Calculated properties

Crystal, Space group, Functional, Result
cubic Na3PSe4, -, r2SCAN, cell volume (Z = 2) 390.5 Å³; volume per atom 24.41 Å³
V2Cu, P-3m1, optPBE-vdW, unit cell volume (Z = 2) 78.77 Å³; volume per atom 13.13 Å³
TiNbVW, "F-43m, No. 216", PET-OMAD-S (machine-learned potential), volume of the conventional unit cell (16 atoms) 247.9 Å³
Ta3VPt8Ni4, "I222, No. 23", r2SCAN, unit-cell volume (Z = 2) 457.8 Å³
HfZn3, "P63/mmc, No. 194", r2SCAN, volume of the conventional unit cell 125.1 Å³; number of formula units Z 2
Cs2InGaCl6, "Fm-3m, No. 225", r2SCAN+rVV10, unit-cell volume 1199 Å³; number of formula units Z 4
NH6AsO4, "I-42d, No. 122", r2SCAN, cell volume 448.3 Å³; number of formula units Z 4
pyrite-type SiP2, Pa-3, MACE-MPA-0 (machine-learned potential), unit cell volume (12 atoms) 189.8 Å³; volume per atom 15.81 Å³